Simulation summary

## SnPbHgO₂Cl₂ (Cm, #8)
GGA-PBEsol results
conventional cell volume (Z = 2): 296.8 Å³

## CsCr₂F₆ (cesium chromium fluoride) (Imma, #74)
r²SCAN results
volume of the unit cell (36 atoms): 574.2 Å³